[DFT (r2SCAN)] monoclinic Y₂IrGe₂ (space group C2/m): elastic constant C46 = 13.3 GPa